Computed values

PBEsol predicts that YGaN2 (P3m1, #156) has a volume of the unit cell (Z = 1) of 58.46 Å³ and a volume per atom of 14.61 Å³.
r²SCAN predicts that RbHO (Cmc21, #36) has a volume of the unit cell (12 atoms) of 188.3 Å³ and a volume per atom of 15.69 Å³.
PBEsol predicts that WMo2Si6 (C222, #21) has a volume of the unit cell (Z = 2) of 238.5 Å³.
PBEsol predicts that Ta5C3P2 (R-3m, #166) has a volume of the unit cell (hexagonal axes) of 380.5 Å³ and a number of formula units Z of 3.
LDA predicts that GaAl2BP4 (Pm, #6) has a volume of the unit cell (Z = 1) of 140.6 Å³.
r²SCAN gives Ba2SrFe3O9 (P-3m1, #164) a volume of the unit cell of 178.5 Å³, a number of atoms in the cell of 15 and a volume per atom of 11.90 Å³.
HSE06 gives In3AlN3Sb (Pmm2, #25) a volume of the unit cell of 142.6 Å³ and a number of atoms in the cell of 8.
r²SCAN predicts that LaY2RhAl3Si2 (Amm2, #38) has a volume of the unit cell of 364.7 Å³ and a number of formula units Z of 2.
r²SCAN gives Ba2ZnAl (Imm2) a volume of the unit cell (Z = 2) of 261.3 Å³.
PBE+U gives RbK2FeF5 (P4/mbm, #127) a volume of the unit cell of 342.2 Å³ and a number of atoms in the cell of 18.
r²SCAN+rVV10 predicts that HgIn4Te3 (P2/c) has a volume of the unit cell of 467.8 Å³ and a number of formula units Z of 2.
HSE06 gives Hf4Nb4ZnIn (Cmmm, #65) a volume of the unit cell (Z = 2) of 394.6 Å³.
PBEsol predicts that InAl3Sb4 (P3m1, #156) has a volume of the unit cell of 243.5 Å³ and a number of formula units Z of 1.
PET-OMat-S (machine-learned potential) gives Zr2VC (P63/mmc, #194) a volume of the unit cell of 130.3 Å³ and a number of formula units Z of 2.
r²SCAN predicts that Pd2CuAgH2 (Cmmm, #65) has a volume of the unit cell of 128.6 Å³ and a number of formula units Z of 2.
r²SCAN predicts that SnSi2 (I-4m2, #119) has a volume of the unit cell (12 atoms) of 295.4 Å³.
rev-vdW-DF2 predicts that GaN (P63/mmc) has a volume of the unit cell of 63.27 Å³ and a number of atoms in the cell of 4.
rVV10 predicts that Ta2Te3Se (P-3m1, #164) has a volume of the unit cell of 323.9 Å³ and a number of formula units Z of 2.
r²SCAN gives tetragonal rutile SnO2 a volume of the unit cell of 72.04 Å³ and a number of formula units Z of 2.
PBE predicts that ordered Hf0.5Ti0.5N (C2/m, #12) has a volume of the unit cell of 257.0 Å³ and a number of atoms in the cell of 24.
r²SCAN gives TbCuGe (P-6m2, #187) a volume of the unit cell of 58.32 Å³ and a number of formula units Z of 1.
r²SCAN gives NaGe6As6 (C2/m) a volume of the unit cell (Z = 2) of 627.4 Å³.
HSE12 predicts that Y2Se3 (P-3m1) has a volume of the unit cell (5 atoms) of 134.1 Å³ and a volume per atom of 26.83 Å³.
OFR2 gives Zr6CrSb2 (P-62m) a volume of the unit cell of 189.8 Å³ and a number of formula units Z of 1.